Computed values

AgBi5S8 (space group C2/m, No. 12), temperature: 600, bands: hse06, carriers: holes, doping: 19 by phonons at Γ and the response to a field (r2SCAN) → polar phonon's effective energy 25 meV